DFT results

C₈H₈K₂O₈Zn [C2/c, #15] was studied in r2SCAN+rVV10, where its density equals 2.11 g/cm³. Within r2SCAN, AlZr4Se8 [F-43m] is found to have a density of 5.33 g/cm³, an energy above competing phases of 25 meV/atom, a cohesive energy of 5.03 eV/atom and a states at Fermi level of 0.38 per eV per atom. CaZn₂Sn [Fm3̄m, #225] was studied in r2SCAN, where its density equals 5.701 g/cm³, its mean distance to the nearest neighbour equals 3.014 Å, its lattice constant a equals 6.961 Å and its mean distance from the Zn site to its 10 nearest neighbours equals 3.108 Å. Li₂PbSnCl₆ [R3, #146] was studied in r2SCAN, where its density equals 3.700 g/cm³, its mean distance to the nearest neighbour equals 2.539 Å, its lattice constant a equals 6.949 Å, its lattice constant c equals 17.78 Å and its mean distance from the Li site to its 6 nearest neighbours equals 2.580 Å. Within r2SCAN+rVV10, Pb₄SnSe₅ [R3̄m, #166] is found to have a density of 7.82 g/cm³, an energy above competing phases of 10 meV/atom and a cohesive energy of 3.56 eV/atom. Within r2SCAN, CaAlZr₆N₈ [P3m1, #156] is found to have a density of 6.17 g/cm³, an energy above competing phases of 52 meV/atom, a cohesive energy of 6.70 eV/atom and a states at Fermi level of 0.22 per eV per atom. Mg₂NbN₃ [Cmc2₁, #36] was studied in r2SCAN, where its density equals 3.86 g/cm³, its energy above competing phases equals 44 meV/atom and its cohesive energy equals 5.23 eV/atom. As measured, Hf3AlN (phase not stated) has a density of 11.2 g/cm³ (ceramic). Hf₃AlN [Cmcm, #63] was studied in r2SCAN, where its density equals 11.55 g/cm³, its energy above competing phases equals -37 meV/atom, its cohesive energy equals 6.60 eV/atom and its states at Fermi level equals 0.46 per eV per atom. Within r2SCAN, Ti₅Nb₂ [C2/c, #15] is found to have a density of 5.75 g/cm³. MgPt₃Ga₂ [P6₃/mmc, #194] was studied in r2SCAN, where its density equals 13.22 g/cm³, its energy above competing phases equals 1 meV/atom, its cohesive energy equals 4.85 eV/atom and its states at Fermi level equals 0.24 per eV per atom. When U3Si (I4/mcm) is measured, the density is 15.57 g/cm³ (ε, tetragonal, 298 K) and a = 6.033, c = 8.691 Å (tetragonal, X-ray diffraction). U3Si [I4/mcm] was studied in PBEsol, where its density equals 16.77 g/cm³, its mean distance to the nearest neighbour equals 2.830 Å, its lattice constant a equals 5.911 Å, its lattice constant c equals 8.416 Å and its shortest distance from U to another atom equals 2.788 Å. Pd₃S₄ [R3̄m, #166] was studied in optB86b-vdW, where its density equals 6.14 g/cm³, its energy above competing phases equals 138 meV/atom and its states at Fermi level equals 0.37 per eV per atom. Within r2SCAN+rVV10, melt-quenched amorphous Si₂₂.₂Al₁₈.₂O₃₅.₈N₂₃.₉ (remark: a learned potential made the glass) is found to have a density of 2.942 g/cm³, a Young's modulus of 163.960 GPa, a mean coordination of the cations of 4.197, a mean bond length of 1.764 Å and a formation energy of -2.238 eV/atom. Within r2SCAN, Sc5Ti4N7 [C2/m] is found to have a density of 4.47 g/cm³, an energy above competing phases of 42 meV/atom, a cohesive energy of 6.39 eV/atom and a states at Fermi level of 0.36 per eV per atom. Within r2SCAN, CaPtIn₂ [Cmcm, #63] is found to have a density of 8.52 g/cm³, an energy above competing phases of -52 meV/atom, a cohesive energy of 3.96 eV/atom and a states at Fermi level of 0.40 per eV per atom. Within r2SCAN+D4, ZrGeTe₃ [Pnma, #62] is found to have a density of 5.61 g/cm³ and an energy above competing phases of 49 meV/atom.